Calculated properties

## delafossite silver aluminate in No. 166
LDA results
unit-cell volume (hexagonal axes): 127.7 Å³
number of formula units Z: 3

## Na2Cu3(SeO3)4·4H2O in P21/c
r2SCAN+U results
unit-cell volume: 735.2 Å³
number of formula units Z: 2

## hexagonal PdSc2SnO6 in No. 187
MACE-MPA-0 (machine-learned potential) results
unit-cell volume (Z = 1): 127.6 Å³
volume per atom: 12.76 Å³

## cubic LiLuC in No. 216
PBEsol results
unit-cell volume: 164.9 Å³
number of formula units Z: 4

## Ge4HfSnO8 in P2/m
PBE results
unit-cell volume (14 atoms): 214.6 Å³

## NaRuAs in P4/nmm
PBE results
unit-cell volume: 116.9 Å³
number of atoms in the cell: 6

## monoclinic Sc4ZrS in No. 15
r2SCAN results
unit-cell volume (Z = 4): 554.1 Å³

## monoclinic CoCu2 in No. 12
PBEsol results
unit-cell volume: 132.3 Å³
number of formula units Z: 4

## monoclinic zinc tungstate in No. 13
PBE+D3 results
unit-cell volume: 133.7 Å³
number of atoms in the cell: 12

## IrRh4Al5 in P4/mmm
r2SCAN results
unit-cell volume (Z = 1): 132.4 Å³

## wurtzite boron arsenide in No. 186
WC results
unit-cell volume: 55.34 Å³
number of formula units Z: 2
volume per atom: 13.84 Å³

## cubic ZrCo7 in No. 225
PBEsol results
unit-cell volume (Z = 4): 365.9 Å³

## orthorhombic La2PtC in No. 63
r2SCAN results
unit-cell volume: 369.0 Å³
number of atoms in the cell: 16

## cubic Sr4Te3S in No. 221
PET-OMat-S+D3(BJ) (machine-learned potential) results
unit-cell volume: 273.8 Å³
number of formula units Z: 1
volume per atom: 34.23 Å³

## p-chloranil (C6Cl4O2)
rVV10 results
unit-cell volume: 391.9 Å³
number of atoms in the cell: 24
volume per atom: 16.33 Å³

## Pd5Ag4 in I4/mmm
r2SCAN results
unit-cell volume: 286.4 Å³
number of atoms in the cell: 18

## hexagonal NbNi6Si in No. 187
r2SCAN results
unit-cell volume (Z = 1): 89.98 Å³

## wurtzite-derived Zn2PN3
HSE06 results
unit-cell volume (24 atoms): 251.7 Å³

## Mg2UO2(PO4)2 in C2/m
r2SCAN results
unit-cell volume: 380.7 Å³
number of formula units Z: 2
volume per atom: 12.69 Å³

## orthorhombic Nb15Cr in No. 65
PBEsol results
unit-cell volume: 546.1 Å³
number of atoms in the cell: 32
volume per atom: 17.07 Å³

## HfWPt4 in Pmmm
HSE06 results
unit-cell volume (6 atoms): 95.03 Å³

## C7H7ClO4 in P-1
r2SCAN+D3(BJ) results
unit-cell volume (Z = 2): 379.1 Å³

## monoclinic Ta2Te3 in No. 12
optB86b-vdW results
unit-cell volume (Z = 4): 524.0 Å³

## cubic Cs2LiIrO6 in No. 225
PBEsol results
unit-cell volume: 594.6 Å³
number of atoms in the cell: 40